We ran PBE on InAlN2 in Pmn21 and found that its cell volume V is 104.6 Å³ and its number of atoms in the cell is 8.
We ran PET-MAD-S 1.6 (machine-learned potential) on PdCd3 in Pm-3m and found that its volume of the conventional unit cell (Z = 1) is 74.56 Å³ and its volume per atom is 18.64 Å³.
We ran LDA on delafossite silver indium oxide and found that its unit-cell volume (hexagonal axes, Z = 3) is 169.6 Å³.
When Ga3AlN2P2 in Cm is calculated with r²SCAN, the conventional cell volume is 249.3 Å³ and the number of atoms in the cell is 16.
We ran HSE06 on LuSbO4 in I41/amd and found that its cell volume V (Z = 4) is 342.9 Å³.
We ran r²SCAN on BaPt4O8 in R-3m and found that its unit cell volume (hexagonal axes) is 631.1 Å³ and its number of atoms in the cell is 39.
When YAlO3 (yttrium orthoaluminate) in R3 is calculated with PBE, the unit cell volume (hexagonal axes, 30 atoms) is 369.9 Å³.
We ran LDA on Pb2CdS2Te in Cm and found that its unit cell volume is 301.5 Å³, its number of formula units Z is 2 and its volume per atom is 25.13 Å³.
When BaAuGe in P63/mmc is calculated with PBE, the unit cell volume is 172.7 Å³, the number of atoms in the cell is 6 and the volume per atom is 28.78 Å³.
We ran HSE06 on AgNi2Au2Sn in Imm2 and found that its unit cell volume (12 atoms) is 199.3 Å³.
When RbNdSnBr6 in P312 is calculated with r2SCAN+rVV10, the unit cell volume (9 atoms) is 352.0 Å³.
We ran r2SCAN+U on ZnFe2(SeO4)4 in P-1 and found that its unit cell volume is 755.8 Å³ and its number of formula units Z is 2.
We ran PET-OMAD-S (machine-learned potential) on Nb2S5 in C2/c and found that its unit-cell volume is 570.1 Å³ and its number of formula units Z is 4.
We ran LDA on NiRu in P4/mmm and found that its volume of the conventional unit cell is 23.33 Å³, its number of atoms in the cell is 2 and its volume per atom is 11.67 Å³.
When TiVO4 in Pmc21 is calculated with PBEsol, the volume of the conventional unit cell (12 atoms) is 191.9 Å³.
When Ge7S2SeTe4 in R3m is calculated with PBEsol, the unit cell volume (hexagonal axes, Z = 3) is 986.7 Å³.